## cinnabar (mercury sulfide), lithium incorporated on the mercury sublattice, at the defect's most favorable μ limit
r²SCAN+rVV10 with HSE06 band edges results
remark: further charges may be stable
formation energy with the Fermi level at midgap: 0.46 eV

## Sc2AuAl3 (R-3m)
r2SCAN meta-GGA results
V/N: 17.9 Å3/atom

## Cu5Ga2Al (I4/mmm)
r2SCAN meta-GGA results
N(EF): 0.21 per eV per atom

## double perovskite barium lutetium tantalate
r2SCAN meta-GGA results
compression modulus: 157 GPa

## BaMg11Ag (C2/m)
r2SCAN meta-GGA results
free-carrier plasma frequency: 4.07 eV
Fermi velocity vF (rms): 5.78 ×10⁵ m/s
figure of merit ρ0λ: 19.0 ×10⁻¹⁶ Ω m²
smallest principal plasma frequency: 3.63 eV
maximum plasma frequency: 4.63 eV
product of resistivity and electron mean free path along the most favourable axis: 15.9 ×10⁻¹⁶ Ω m²

## TlLiCa3O4 (Cm)
r2SCAN meta-GGA results
volumetric mass density: 4.428 g/cm³
nearest-neighbor distance averaged over all atoms: 2.165 angstrom
cell parameter a: 12.32 angstrom
b lattice parameter: 3.821 angstrom
c-axis length: 8.752 angstrom
angle β between the conventional lattice vectors a and c: 133.9 degrees

## V2Fe3Rh3 (Pmmm)
r2SCAN meta-GGA results
optical dielectric constant (real part, 633 nm): 8.7
imaginary part of the relative permittivity at 633 nm: 43

## calcium monophosphide (P-62m), holes
r²SCAN + spin-orbit coupling results
remark: The undoped crystal's own electrons and holes change the coefficient by 10 μV/K or more up to 10¹⁸ per cm³ at 600 K and up to 10¹⁹ at 900 K, and the second set's often at heavier doping and lower temperature too. Those values, of which some even have their sign reversed, hang on the gap, and on giving electrons and holes the same relaxation time. r2SCAN usually makes a gap too narrow. HSE06 gives these bands a gap of 0.97 eV
(PF/τ)_max (300 K): 5.8 ×10¹⁰ W/(m K² s)
(PF/τ)_max (600 K): 16 ×10¹⁰ W/(m K² s)
(PF/τ)_max (900 K): 28 ×10¹⁰ W/(m K² s)

## W5NiIr6 (Immm)
r2SCAN meta-GGA results
imaginary dielectric function ε2 (interband only) at 3 eV: 26
imaginary dielectric function ε2 (interband only) at 5 eV: 14

## LaH2I (R-3m), sheet, 1 layer
HSE06+D3 results
cleavage energy Ecl: 0.17 J/m2

## La5Au2Bi (I4/mcm)
r2SCAN meta-GGA results
remark: metallic, and in good metals electrons carry most of the heat
B/G: 3.09
longitudinal sound velocity vL: 2.89 km s⁻¹
vt: 1.37 km s⁻¹
vm: 1.54 km s⁻¹
ΘD: 145 K
minimum lattice thermal conductivity κ_min: 0.31 W/(m·K)

## novgorodovaite (Ca2(C2O4)Cl2·2H2O), hydrogen vacancy
HSE06 hybrid DFT results
(0/+) level relative to the valence band maximum: 1.64 eV
(0/+) level's depth below the conduction band minimum: 3.62 eV
(-/0) level relative to the valence band maximum: 1.84 eV
(-/0) level's depth below the conduction band minimum: 3.42 eV

## strontium zirconium selenide (Pnma)
r²SCAN+rVV10 results
energy above the convex hull: 0.0 meV atom⁻¹
energy of cohesion: 5.10 eV per atom
volumetric mass density: 5.36 g/cm³

## calcium hydroxychloride (P3m1)
HSE06 hybrid DFT results
calculated energy band gap: 6.75 eV

## BaMg2Cu3 (P4/mmm)
r²SCAN+rVV10 results
V/N: 19.1 Å3/atom

## Rb2VBr2Cl4 (I4/mmm)
r²SCAN+U+rVV10 results
calculated energy band gap: 0.86 eV

## RhPdZnSn (I-4m2)
r2SCAN meta-GGA results
rigidity modulus: 38.1 GPa
modulus of elasticity: 106 GPa
lateral contraction ratio ν: 0.39
volumetric mass density: 10.6 g/cm³
bulk modulus B: 166 GPa
elastic anisotropy (universal index): 2.7

## Rb2BaHg2S4 (C2/m)
r²SCAN+rVV10 results
energy above the convex hull: 43 meV atom⁻¹
energy of cohesion: 3.11 eV per atom
volumetric mass density: 5.20 g/cm³
DFT+SOC formation energy: -1.148 eV per atom

## InGa3P2As2 (Pm)
r2SCAN meta-GGA results
enthalpy of formation: -0.42 eV per atom

## ordered Sc1.5In0.5N (P63/mmc), interstitial sulfur atom
r2SCAN meta-GGA results
remark: with one N atom pushed out of its site, with the framework broken
binding energy (BE) of one additional S atom: -0.24 eV

## BeAl2SiN4 (Pc)
r2SCAN meta-GGA results
compression modulus: 221 GPa

## Na2BaOTe (P4/mmm)
r²SCAN+rVV10 results
effective mass of holes in the c direction: 0.29 m0

## C7H9NO2Se (P1), with the lattice vectors of C7H9NO2S
HISS results
remark: doubtful
average electron effective mass: 2.13 m0

## MgAg14Sn (P4/mmm)
r2SCAN meta-GGA results
average QTAIM atomic volume of Mg: 6.4 Å3
average QTAIM atomic volume of Ag: 18.4 Å3
average QTAIM atomic volume of Sn: 19.7 Å3